Computed values

Compound & Space group & Case & Functional & Remark & Result \\
\hline
barium gadolinium ruthenium oxide Ba$_{2}$GdRuO$_{6}$ & Fm$\bar{3}$m, cubic & - & r2SCAN meta-GGA & - & average electron effective mass 0.76 mₑ \\
magnesium mercury sulfide Mg$_{3}$HgS$_{4}$ & Pmn2$_{1}$, orthorhombic & conduction electrons & HSE06 + spin-orbit coupling & - & S (900 K, doping 1e+18 cm⁻³) -476 μV/K; S (900 K, doping 1e+19 cm⁻³) -282 μV/K; S (900 K, doping 1e+20 cm⁻³) -115 μV/K \\
LaAl0.75Sc0.25O3/LaGaO3 on LaGaO3(001) & - & - & a dielectric-dependent hybrid + spin-orbit coupling & this method failed a lab check: barrier for electrons & conduction band offset of LaGaO$_{3}$ with respect to LaAl$_{0.75}$Sc$_{0.25}$O$_{3}$ -0.360 eV \\
Ca-Rh-Zn compound Ca$_{8}$Rh$_{2}$Zn & Cm, monoclinic & - & r2SCAN meta-GGA & - & principal EFG component V$_{zz}$ at the Rh site -4.44 ×10²¹ V/m²; Rh-site field-gradient asymmetry parameter 0.18; principal EFG component V$_{zz}$ at the Zn site -1.83 ×10²¹ V/m²; Zn-site field-gradient asymmetry parameter 0.64; Zn quadrupolar coupling magnitude 5.41 MHz; highest NQR transition frequency for Zn 1.52 MHz \\